DFT results

RhGe (Pnma) | DFT-r2SCAN | unit cell volume: 121.5 Å³ | number of atoms in the cell: 8